First-principles data

1. tetragonal Mn3V2 [I4/mmm]: DFT-PBEsol volume of the conventional unit cell (Z = 2) 112.4 Å³